DFT results

* HfTi2C3 (#139): LDA D(E) averaged from about 0.2 eV below to about 0.2 eV above E_F 0.138 states/eV per atom
* NaCl-type InTe, -2% equibiaxial strain in (111): GGA-PBEsol D(E) averaged from about 0.2 eV below to about 0.2 eV above E_F 0.441 states/eV per atom, mean carrier speed at the Fermi energy 10.40 10⁵ m/s, isotropically averaged Drude plasma energy 6.955 eV, in-plane Drude plasma frequency 6.882 eV, bare c-axis plasma frequency ω_p,c 7.100 eV, product of resistivity and electron mean free path, averaged over directions 11.50 10⁻¹⁶ Ω m²
* tetragonal YC2: r²SCAN D(E) averaged from about 0.2 eV below to about 0.2 eV above E_F 0.249 states/eV per atom, mean carrier speed at the Fermi energy 9.603 10⁵ m/s, isotropically averaged Drude plasma energy 6.955 eV, in-plane Drude plasma frequency 6.413 eV, bare c-axis plasma frequency ω_p,c 7.928 eV, product of resistivity and electron mean free path, averaged over directions 10.66 10⁻¹⁶ Ω m²
* LaAl6 (#221): r²SCAN (remark: doubtful: the average over energy may be far from the value at the Fermi level itself, and can even change the other way) D(E) averaged from about 0.2 eV below to about 0.2 eV above E_F 0.898 states/eV per atom
* NbW2 (#69), (010) surface plane, 9.1 Å thin film: GGA-PBE D(E) averaged from about 0.2 eV below to about 0.2 eV above E_F 0.834 states/eV per atom
* TaGaN2 (#156), cell parameters taken from TaAlN2: r2SCAN+D3(BJ)-ATM D(E) averaged from about 0.2 eV below to about 0.2 eV above E_F 0.403 states/eV per atom, mean carrier speed at the Fermi energy 3.953 10⁵ m/s, isotropically averaged Drude plasma energy 4.014 eV, in-plane Drude plasma frequency 3.592 eV, bare c-axis plasma frequency ω_p,c 4.746 eV, product of resistivity and electron mean free path, averaged over directions 13.23 10⁻¹⁶ Ω m²
* NbRh2Al (#123): GGA-PBEsol D(E) averaged from about 0.2 eV below to about 0.2 eV above E_F 0.543 states/eV per atom, mean carrier speed at the Fermi energy 5.675 10⁵ m/s, G_H 114.9 GPa, E_VRH 295.7 GPa, c11 401.8 GPa, c12 122.5 GPa
* Si3NbN4 (Pm-3m): LDA D(E) averaged from about 0.2 eV below to about 0.2 eV above E_F 0.415 states/eV per atom
* breithauptite (NiSb): GGA-PBE D(E) averaged from about 0.2 eV below to about 0.2 eV above E_F 0.549 states/eV per atom, mean carrier speed at the Fermi energy 5.899 10⁵ m/s
* rock-salt LaS (Fm-3m), +2% biaxial strain in the (001) plane: GGA-PBEsol D(E) averaged from about 0.2 eV below to about 0.2 eV above E_F 0.587 states/eV per atom, mean carrier speed at the Fermi energy 6.751 10⁵ m/s, isotropically averaged Drude plasma energy 5.675 eV, in-plane Drude plasma frequency 5.586 eV, bare c-axis plasma frequency ω_p,c 5.847 eV, product of resistivity and electron mean free path, averaged over directions 11.35 10⁻¹⁶ Ω m²
* beta-Sn (I41/amd), at 2 GPa: LDA D(E) averaged from about 0.2 eV below to about 0.2 eV above E_F 0.443 states/eV per atom, mean carrier speed at the Fermi energy 13.38 10⁵ m/s, isotropically averaged Drude plasma energy 9.415 eV, in-plane Drude plasma frequency 9.681 eV, bare c-axis plasma frequency ω_p,c 8.858 eV, product of resistivity and electron mean free path, averaged over directions 8.094 10⁻¹⁶ Ω m²
* TaWMoIr (F-43m): r²SCAN D(E) averaged from about 0.2 eV below to about 0.2 eV above E_F 0.971 states/eV per atom, mean carrier speed at the Fermi energy 3.815 10⁵ m/s
* L21 ZrNi2Al, cell parameters taken from ZrNi2Ga: GGA-PBEsol D(E) averaged from about 0.2 eV below to about 0.2 eV above E_F 0.795 states/eV per atom, mean carrier speed at the Fermi energy 3.364 10⁵ m/s, largest local magnetic moment (spin contribution) 0.000 μ_B
* AgZn (Fd-3m), on the lattice of LiZn: r2SCAN+rVV10 D(E) averaged from about 0.2 eV below to about 0.2 eV above E_F 0.220 states/eV per atom, mean carrier speed at the Fermi energy 15.25 10⁵ m/s
* MoPt2-type VPt2 (#71): LDA D(E) averaged from about 0.2 eV below to about 0.2 eV above E_F 0.664 states/eV per atom, mean carrier speed at the Fermi energy 4.777 10⁵ m/s
* cubic TiC, under 3 GPa: MS2 D(E) averaged from about 0.2 eV below to about 0.2 eV above E_F 0.130 states/eV per atom
* rock-salt YS (Fm-3m), +1.6% biaxial strain in the (001) plane: rev-vdW-DF2 D(E) averaged from about 0.2 eV below to about 0.2 eV above E_F 0.459 states/eV per atom, mean carrier speed at the Fermi energy 8.608 10⁵ m/s, E(ε) − E(0) 8.608 meV atom⁻¹, half-trace of the in-plane stress tensor (compression negative) 3.891 GPa
* RuCu2Al (Fm-3m): WC D(E) averaged from about 0.2 eV below to about 0.2 eV above E_F 0.629 states/eV per atom, mean carrier speed at the Fermi energy 3.566 10⁵ m/s
* Ag2CuAl (#156): rev-vdW-DF2 D(E) averaged from about 0.2 eV below to about 0.2 eV above E_F 0.284 states/eV per atom, mean carrier speed at the Fermi energy 8.819 10⁵ m/s
* Pd2AgSn (P-6m2), on the lattice of Au2AgSn: GGA-PBE D(E) averaged from about 0.2 eV below to about 0.2 eV above E_F 0.358 states/eV per atom, mean carrier speed at the Fermi energy 6.764 10⁵ m/s
* ScAuGe (P63mc), -1.5% biaxial strain in the (0001) plane: r²SCAN (remark: doubtful) D(E) averaged from about 0.2 eV below to about 0.2 eV above E_F 0.135 states/eV per atom
* NbRe (#67): GGA-PBEsol D(E) averaged from about 0.2 eV below to about 0.2 eV above E_F 0.806 states/eV per atom, mean carrier speed at the Fermi energy 5.182 10⁵ m/s, isotropically averaged Drude plasma energy 6.829 eV, product of resistivity and electron mean free path, averaged over directions 6.802 10⁻¹⁶ Ω m²
* C40 VSi2: GGA-PBEsol D(E) averaged from about 0.2 eV below to about 0.2 eV above E_F 0.583 states/eV per atom
* Cr (Im-3m): GGA-PBEsol D(E) averaged from about 0.2 eV below to about 0.2 eV above E_F 0.688 states/eV per atom, mean carrier speed at the Fermi energy 5.371 10⁵ m/s, G_H 130.6 GPa, E_VRH 339.9 GPa, c11 533.3 GPa, c12 160.6 GPa; vs experiment: shear modulus 115.4 GPa, Young's modulus 279 GPa (300 K, bulk), C11 350 GPa (bcc), C12 67 GPa (bcc)